Computed values

According to PBEsol, NaYSeTe in #24 (+1.6% biaxial strain in the (001) plane, other dimensions held) (remark: doubtful: it relaxed to a cell whose proportions differ from the given one's by over 8%) has a lowest zone-center optical phonon frequency (negative if imaginary) of 48.69 1/cm, an ε∞ (isotropic average) of 6.165 and an orientationally averaged refractive index in the long-wavelength limit of 2.483.
According to PBEsol, AlB2-type ZrB2 in #191 (-2.4% uniaxial strain along [1-100]) has a lowest zone-center optical phonon frequency (negative if imaginary) of 455.3 1/cm.
According to r2SCAN, Cd6ZnSe3Te4 in #160 has a lowest zone-center optical phonon frequency (negative if imaginary) of 17.13 1/cm.
At the PET-OMat-S (machine-learned potential) level, YCo4Ga in F-43m (-2% uniaxial strain along [001]) shows a lowest zone-center optical phonon frequency (negative if imaginary) of 105.4 1/cm.
At the r2SCAN level, Ca4SOF4 in #12 shows a lowest zone-center optical phonon frequency (negative if imaginary) of 49.08 1/cm, an ε∞ (isotropic average) of 2.966 and an orientationally averaged refractive index in the long-wavelength limit of 1.722.
According to PET-OMat-S (machine-learned potential), Cd3SSeTe in #44 (on the lattice of Hg3SSeTe) has a lowest zone-center optical phonon frequency (negative if imaginary) of 37.38 1/cm.
At the MACE-MPA-0 (machine-learned potential) level, Mg3Cd4S5Se2 in #160 (on the lattice of Mg3Zn4S5Se2) shows a lowest zone-center optical phonon frequency (negative if imaginary) of 12.13 1/cm.
According to Stillinger-Weber (force field), wurtzite CdSe in P63mc has a lowest zone-center optical phonon frequency (negative if imaginary) of 73.83 1/cm.
At the GFN1-xTB (tight binding) level, Cu7Cd in Fm-3m shows a lowest zone-center optical phonon frequency (negative if imaginary) of 49.31 1/cm.
At the r2SCAN level, Si7C in #6 (on the lattice of Ge7C) shows a lowest zone-center optical phonon frequency (negative if imaginary) of 125.6 1/cm.
According to r2SCAN, Ti5Te in #65 has a lowest zone-center optical phonon frequency (negative if imaginary) of 134.2 1/cm.
According to PBEsol, Ti2CrCo in #225 has a lowest zone-center optical phonon frequency (negative if imaginary) of 234.2 1/cm.